Simulation summary

hexagonal Mn<sub>4</sub>GaC<sub>2</sub>As in P-6m2 by r²SCAN -> distance to the convex hull 126 meV/atom, E<sub>coh</sub> 4.33 eV/atom, N(E<sub>F</sub>) 0.15 per eV per atom, band value of the electronic specific heat coefficient 2.88 mJ/(mol K²), ρ<sub>calc</sub> 7.08 g cm⁻³
tetragonal VCrMn<sub>2</sub> in P4/mmm by r²SCAN -> distance to the convex hull 0.0 meV/atom, E<sub>coh</sub> 3.79 eV/atom, N(E<sub>F</sub>) 0.34 per eV per atom, band value of the electronic specific heat coefficient 3.20 mJ/(mol K²), ρ<sub>calc</sub> 6.39 g cm⁻³
orthorhombic BaPtGe<sub>2</sub> in Cmcm by r²SCAN -> distance to the convex hull 54 meV/atom, E<sub>coh</sub> 4.62 eV/atom, N(E<sub>F</sub>) 0.34 per eV per atom, band value of the electronic specific heat coefficient 3.16 mJ/(mol K²), ρ<sub>calc</sub> 8.45 g cm⁻³, ΔE<sub>f</sub> with SOC -0.742 eV/atom
monoclinic CeUPu<sub>2</sub>N<sub>4</sub> in P2/m by r²SCAN -> distance to the convex hull 0.0 meV/atom, E<sub>coh</sub> 6.00 eV/atom, N(E<sub>F</sub>) 0.47 per eV per atom, band value of the electronic specific heat coefficient 8.80 mJ/(mol K²), ρ<sub>calc</sub> 12.47 g cm⁻³, ΔE<sub>f</sub> with SOC -1.641 eV/atom
tetragonal Ni<sub>2</sub>RhAu in P4/mmm by r²SCAN -> distance to the convex hull 74 meV/atom, E<sub>coh</sub> 4.47 eV/atom, N(E<sub>F</sub>) 0.78 per eV per atom, band value of the electronic specific heat coefficient 7.40 mJ/(mol K²), ρ<sub>calc</sub> 13.07 g cm⁻³, ΔE<sub>f</sub> with SOC 0.061 eV/atom
monoclinic Co<sub>7</sub>Ga<sub>3</sub> in C2/m by r²SCAN -> distance to the convex hull 4 meV/atom, E<sub>coh</sub> 4.27 eV/atom, N(E<sub>F</sub>) 0.48 per eV per atom, band value of the electronic specific heat coefficient 11.3 mJ/(mol K²), ρ<sub>calc</sub> 8.93 g cm⁻³
monoclinic IrCu<sub>7</sub>Zn<sub>3</sub> in Cm by r²SCAN -> distance to the convex hull 108 meV/atom, E<sub>coh</sub> 3.53 eV/atom, N(E<sub>F</sub>) 0.33 per eV per atom, band value of the electronic specific heat coefficient 8.6 mJ/(mol K²), ρ<sub>calc</sub> 9.85 g cm⁻³, ΔE<sub>f</sub> with SOC -0.005 eV/atom
orthorhombic RbEuSiS<sub>4</sub> in P2<sub>1</sub>2<sub>1</sub>2<sub>1</sub> by r2SCAN+rVV10 -> phonon entropy at 50 K 34.3 J/(mol K), phonon entropy at 100 K 87.5 J/(mol K), phonon entropy at 200 K 171.5 J/(mol K), phonon entropy at 298 K 231.0 J/(mol K), phonon entropy at 600 K 345.1 J/(mol K), phonon entropy at 1000 K 432.6 J/(mol K)
cubic Tm<sub>3</sub>Au<sub>3</sub>Sb<sub>4</sub> in I-43d by r2SCAN, quasi-harmonic to first order, at constant pressure, with the electrons' part, if any -> C<sub>P</sub> (r²SCAN, T = 300 K) 250 J/(mol K)
orthorhombic LaMg<sub>2</sub>Pd in Cmcm by r²SCAN -> distance to the convex hull 0.0 meV/atom, E<sub>coh</sub> 3.40 eV/atom, N(E<sub>F</sub>) 0.52 per eV per atom, band value of the electronic specific heat coefficient 4.92 mJ/(mol K²), ρ<sub>calc</sub> 5.13 g cm⁻³
ScHfPd3 in C2/m by r²SCAN -> distance to the convex hull 74 meV/atom, E<sub>coh</sub> 5.32 eV/atom, N(E<sub>F</sub>) 0.44 per eV per atom, band value of the electronic specific heat coefficient 5.20 mJ/(mol K²), ρ<sub>calc</sub> 10.49 g cm⁻³, ΔE<sub>f</sub> with SOC -0.784 eV/atom
tetragonal TiCo<sub>8</sub> in I4/mmm, (110) facet, 10.5 Å film by PBEsol+DMFT -> Sommerfeld coefficient γ 184.23 mJ/(mol K²)
amorphous Nb72Ta28 oxide by r2SCAN+rVV10 (remark: a learned potential made the glass; the cells have voids) -> lattice vibrational entropy at room temperature 2.41 k_B per atom, E<sub>ZPE</sub> 71.5 meV/atom
tetragonal WNi<sub>2</sub> in I4/mmm by PBEsol+DMFT -> Sommerfeld coefficient γ 4.134 mJ/(mol K²)
orthorhombic KFe<sub>2</sub>Se<sub>3</sub> in Cmcm by PBEsol+DMFT -> Sommerfeld coefficient γ 22.842 mJ/(mol K²)
GaAl2N3 in Cmc21 by GGA-PBEsol -> lowest optical phonon frequency at Γ (imaginary shown as negative) 174.7 cm⁻¹, direction-averaged CLTE at room temperature 3.342 10⁻⁶/K, Grüneisen parameter at room temperature 0.799, C<sub>P</sub>(T = 300 K) 96.84 J/(mol K), S(298.15 K) 72.90 J/(mol K)
Pt3Cu4 in R3 by r²SCAN -> distance to the convex hull 56 meV/atom, E<sub>coh</sub> 4.78 eV/atom, N(E<sub>F</sub>) 0.53 per eV per atom, band value of the electronic specific heat coefficient 8.75 mJ/(mol K²), ρ<sub>calc</sub> 14.94 g cm⁻³, ΔE<sub>f</sub> with SOC -0.113 eV/atom
BaSrSn2Bi in Imm2 by r2SCAN+rVV10 -> distance to the convex hull 95 meV/atom, E<sub>coh</sub> 3.48 eV/atom, N(E<sub>F</sub>) 0.37 per eV per atom, band value of the electronic specific heat coefficient 4.30 mJ/(mol K²), ρ<sub>calc</sub> 6.10 g cm⁻³, ΔE<sub>f</sub> with SOC -0.756 eV/atom
hexagonal MgRhZn<sub>6</sub> in P6/mmm by r²SCAN -> distance to the convex hull 99 meV/atom, E<sub>coh</sub> 2.17 eV/atom, N(E<sub>F</sub>) 0.36 per eV per atom, band value of the electronic specific heat coefficient 6.80 mJ/(mol K²), ρ<sub>calc</sub> 7.28 g cm⁻³
Nb2PdAl3 in P63/mmc by r²SCAN -> distance to the convex hull 0.0 meV/atom, E<sub>coh</sub> 5.26 eV/atom, N(E<sub>F</sub>) 0.24 per eV per atom, band value of the electronic specific heat coefficient 3.30 mJ/(mol K²), ρ<sub>calc</sub> 6.62 g cm⁻³
tetragonal Mn<sub>2</sub>FeSnN in P4/mmm by r²SCAN -> distance to the convex hull 95 meV/atom, E<sub>coh</sub> 4.05 eV/atom, N(E<sub>F</sub>) 0.35 per eV per atom, band value of the electronic specific heat coefficient 4.15 mJ/(mol K²), ρ<sub>calc</sub> 7.50 g cm⁻³, ΔE<sub>f</sub> with SOC -0.211 eV/atom
rhombohedral Sc<sub>4</sub>Ni<sub>2</sub>IrZn in R-3m by r²SCAN -> distance to the convex hull 11 meV/atom, E<sub>coh</sub> 4.88 eV/atom, N(E<sub>F</sub>) 0.59 per eV per atom, band value of the electronic specific heat coefficient 11.20 mJ/(mol K²), ρ<sub>calc</sub> 6.94 g cm⁻³, ΔE<sub>f</sub> with SOC -0.620 eV/atom
GeTe glass (atomic ratio Ge:Te = 38:62) by r2SCAN+rVV10 (remark: a learned potential made the glass) -> lattice vibrational entropy at room temperature 5.62 k_B per atom, E<sub>ZPE</sub> 20.4 meV/atom
rhombohedral Cu<sub>3</sub>Co<sub>3</sub>S<sub>8</sub> in R-3m by r²SCAN -> distance to the convex hull 35 meV/atom, E<sub>coh</sub> 3.95 eV/atom, N(E<sub>F</sub>) 0.51 per eV per atom, band value of the electronic specific heat coefficient 16.8 mJ/(mol K²), ρ<sub>calc</sub> 4.82 g cm⁻³